Simulation summary

1. Ti2Cu12AlNi [Fmm2]: DFT (LDA) unit-cell volume 747.1 Å³, number of formula units Z 4
2. Mg5Pd6Cu [Immm]: DFT-r2SCAN unit-cell volume 363.8 Å³, number of formula units Z 2
3. BeZn2SeTe2 [Imm2]: SevenNet-0+D3(BJ) (machine-learned potential) unit-cell volume (Z = 2) 286.3 Å³, volume per atom 23.86 Å³
4. Mg5STe4 [R3m]: MACE-MPA-0 (machine-learned potential) unit-cell volume (hexagonal axes) 959.2 Å³, number of formula units Z 3
5. La3AgAu [Cmcm]: DFT-HSE06 unit-cell volume (20 atoms) 598.4 Å³
6. MnTaWO6 [P4_2nm]: DFT-PBE unit-cell volume (Z = 2) 209.3 Å³
7. Pb5GeTe6 [C2/m]: PET-MAD-S 1.6 (machine-learned potential) unit-cell volume (Z = 2) 809.4 Å³
8. BaCa3Ag4Se2Te2F4 [I4mm]: DFT-r2SCAN unit-cell volume 663.8 Å³, number of atoms in the cell 32, volume per atom 20.74 Å³
9. ScAgSTe [Pmm2]: PET-OMAD-S (machine-learned potential) unit-cell volume 88.80 Å³, number of formula units Z 1
10. BiP3O9 [P2_1/c]: DFT-r2SCAN unit-cell volume 686.4 Å³, number of formula units Z 4
11. BaSrHgAs2 [P3m1]: PET-MAD-S 1.6 (machine-learned potential) unit-cell volume (5 atoms) 154.1 Å³
12. ZnO: DFT (LDA) unit-cell volume 46.06 Å³, number of atoms in the cell 4
13. Ca2Al7Si [P4mm]: DFT-r2SCAN unit-cell volume (Z = 1) 205.7 Å³
14. Rb2MgSnCl6 [P2_1]: r²SCAN+rVV10 unit-cell volume 566.6 Å³, number of atoms in the cell 20
15. Fe2CoRh [Pmma]: DFT-r2SCAN unit-cell volume 99.92 Å³, number of formula units Z 2
16. Mg7NiIn8F40 [P-1]: DFT-r2SCAN unit-cell volume 733.0 Å³, number of atoms in the cell 56, volume per atom 13.09 Å³
17. Ta8Zn [I4/mmm]: r²SCAN+rVV10 unit-cell volume (18 atoms) 314.6 Å³, volume per atom 17.48 Å³
18. Sr2YGaO5 [Cc]: r²SCAN+U unit-cell volume 1482 Å³, number of atoms in the cell 108
19. Zr4I5Br3 [Pm]: HSEsol unit-cell volume 363.1 Å³, number of atoms in the cell 12
20. BiUTe [P4/nmm]: r²SCAN+rVV10 unit-cell volume (Z = 2) 183.3 Å³, volume per atom 30.55 Å³
21. SrN2 [I4/mmm]: DFT-PBEsol unit-cell volume 88.85 Å³, number of formula units Z 2
22. KAgO2 [C2/c]: SevenNet-l3i5 (machine-learned potential) unit-cell volume (Z = 4) 334.4 Å³
23. Ba3SrPo4 [Pm-3m]: PET-MAD-S 1.6 (machine-learned potential) unit-cell volume (8 atoms) 354.4 Å³
24. Rh14B5 [Cm]: DFT-r2SCAN unit-cell volume 453.7 Å³, number of atoms in the cell 38